r2SCAN meta-GGA gives amorphous Ni50Pd50 (remark: a learned potential made the glass; some cells are partly ordered) a Kubo-Greenwood resistivity at 300 K of 62.1 μΩ cm.

r2SCAN meta-GGA predicts that amorphous W70Si19Ti11 (remark: a learned potential made the glass; some cells are partly ordered) has a Kubo-Greenwood resistivity at 300 K of 176 μΩ cm.

r2SCAN meta-GGA gives a-WSiN (atomic ratio W:Si:N = 77:5:18) (remark: a learned potential made the glass; some cells are partly ordered) a Kubo-Greenwood resistivity at 300 K of 170 μΩ cm.

r2SCAN meta-GGA gives NiPtAl metallic glass (atomic ratio Ni:Pt:Al = 54:28:18) (remark: a learned potential made the glass; some cells are partly ordered) a Kubo-Greenwood resistivity at 300 K of 93.5 μΩ cm.

r2SCAN meta-GGA gives ZrNi metallic glass (atomic ratio Zr:Ni = 66.7:33.3) (remark: a learned potential made the glass) a Kubo-Greenwood resistivity at 300 K of 168 μΩ cm.